Simulation summary

Compound	Symmetry	System	Method	Remark	Result
cubic O3SrV	Pm-3m	-	r2SCAN+U, with independent particles	-	imaginary part of the film's refractive index at 193 nm 0.80; 193 nm refractive index (RI) of the film 1.77
CsPS4Sn	Pnma	negative charge carriers (e⁻)	r2SCAN + SOC	-	thermoelectric power (TEP) at 900 K with doping of 1e+18 per cubic centimetre -710 μV/K; thermoelectric power (TEP) at 900 K with doping of 1e+19 per cubic centimetre -512 μV/K; thermoelectric power (TEP) at 900 K with doping of 1e+20 per cubic centimetre -314 μV/K; thermoelectric power (TEP) at 900 K with doping of 1e+21 per cubic centimetre -120 μV/K
Au2Li5Tl	I4/mmm	-	DFT (r2SCAN)	-	Im ε_inter at ħω = 0.5 eV 81; Im ε_inter at ħω = 0.75 eV 47; Im ε_inter at ħω = 1 eV 31; Im ε_inter at ħω = 1.25 eV 33; Im ε_inter at ħω = 1.5 eV 25; Im ε_inter at ħω = 2 eV 10
CaCr(PO4)2	P-3	-	r2SCAN+U	-	shortest P–O distance 1.51 Å; shortest Cr–O distance 1.89 Å; shortest Ca–O distance 2.72 Å
Mg2CdO3	P-3m1	-	DFT (r2SCAN)	-	E_form -2.36 eV/atom
LaTaO4 (100)/RbNdO2 (10-14) heterointerface	-	-	r2SCAN+rVV10 with HSE06 band edges	4f levels left out	Ev(film) - Ev(substrate) -1.08 eV; Ec(film) - Ec(substrate) -0.87 eV
BiNa3Sb2Sr3	P-62m	-	PET-OMat-S (machine-learned potential)	-	E_form -0.79 eV/atom
Co3Ni2Y	P6/mmm	-	DFT (r2SCAN)	-	net magnetization 0.96 μB/atom
wurtzite BeO	P63mc	Li on Be's site next to a vacancy of O	PBE0	-	(+1/0) charge transition level above the VBM 4.97 eV; (0/-1) charge transition level above the VBM 5.35 eV
Ag5S2Cl	C2/m	-	DFT (PBEsol)	-	computed Eg (direct) 1.495 eV
melt-quenched amorphous Ta2O5	-	P(Ta), site-to-site average	hybrid DFT (HSE06)	this method failed its lab check; a learned potential made the glass; only 1 of 6 sites gave a value	Hubbard correlation energy U_eff of the center with charge -1 -1.71 eV
VRh3 (100) on MgGeAs2 (001)	-	-	r2SCAN+rVV10 with HSE06 band edges	this method failed a lab check: a barrier's change between two metals on one substrate	n-type Schottky barrier 1.11 eV; p-type Schottky barrier 0.40 eV